When Zn$_3$Ga$_3$N$_5$ (P2/m, No. 10) is calculated with hybrid DFT (HSE06), the total magnetic moment is 0.00 μB per formula unit.
We ran DFT (r2SCAN) on PtAu2O5 (P21/c) and found that its net moment is 0.00 μB/formula unit.
We ran r²SCAN+rVV10 on CaBi$_2$O$_2$F (P$\bar{3}$m1, No. 164) and found that its magnetic moment is 0.00 μB/formula unit.
We ran DFT (PBE) on lutetium tantalate (LuTaO$_4$) (I4$_1$/amd, No. 141) and found that its net magnetic moment is 0.00 μB/formula unit.
When Y$_2$Ni$_{12}$Ge$_7$ (P$\bar{6}$, No. 174) is calculated with DFT (r2SCAN), the total magnetic moment per formula unit is 0.00 μB.
We ran DFT (PBEsol) on scheelite-type potassium perruthenate (remark: other calculations of this phase find no net moment) and found that its total magnetic moment is 1.00 μB per formula unit.
We ran rVV10 on tetragonal cesium superoxide and found that its total magnetization is 1.00 μB per formula unit.
We ran DFT (r2SCAN) on TiNbRhIr (I-4m2) and found that its total magnetic moment per formula unit is 0.00 μB.
When YFe$_2$B$_2$ (I4/mmm, No. 139) is calculated with DFT (r2SCAN) (remark: the magnetic order is undecided), the magnetic moment is 2.94 μB/formula unit.
We ran hybrid DFT (HSE06) on Na$_2$TiTeO$_6$ (R3, No. 146) and found that its net moment is 0.00 μB/formula unit.
When CeIr$_2$Ge$_2$ (P4/nmm, No. 129) is calculated with DFT (PBEsol), the magnetic moment per formula unit is 0.51 μB.
When Ni$_3$Fe (I4/mmm, No. 139) is calculated with BLYP, the magnetic moment is 4.47 μB per formula unit.
When YBiMg$_6$O$_9$ (P2$_1$/m, No. 11) is calculated with r²SCAN+U, the magnetic moment is 0.00 μB per formula unit.
We ran DFT (r2SCAN) on Ni$_8$Ir$_2$Ge (C2/m, No. 12) and found that its total magnetic moment is 4.6 μB per formula unit.
We ran r²SCAN+U on Y$_3$MoO$_7$ (C222$_1$, No. 20) and found that its total spin moment is 1.00 μB per formula unit.
When Nb8Fe13Si3 (P-3m1) is calculated with DFT (r2SCAN), the magnetic moment is 0.00 μB/formula unit.